Computed values

Within r2SCAN+rVV10, Ti6ON2 (#136) is found to have a unit cell volume (18 atoms) of 219.1 Å³.

YMnIn (P3m1) was studied in r2SCAN, where its unit cell volume (12 atoms) equals 272.9 Å³.